Calculated properties

## tetragonal Ni$_{4}$Pt$_{15}$Cu (space group P4/mmm)
r2SCAN results
formation energy relative to the convex hull: 13 meV/atom
cohesive energy (E$_{coh}$): 5.48 eV per atom
DOS at the Fermi level: 1.20 per eV per atom
bare electronic specific heat coefficient γ: 56.4 mJ/(mol K²)
ρ: 18.71 g/cm^3
SOC-corrected formation energy: -0.086 eV per atom